Formula, Space group, Functional, Result
Hg2Mg2SSe3, R3m, HSE06, crystallographic density Dx 5.530 g/cm³; average nearest-neighbor distance ⟨dNN⟩ 2.564 Å; a-axis lattice constant 4.252 Å; unit cell dimension c 41.35 Å; average Mg-site bond length (4 nearest neighbors) 2.569 Å
Th2FeAl4Ge2 (thorium iron aluminum germanide), I4/mmm, r2SCAN, crystallographic density Dx 7.16 g/cm³; ΔE vs. competing phases 7 meV per atom; E_coh per atom 4.81 eV per atom; density of states at the Fermi energy 0.39 per eV per atom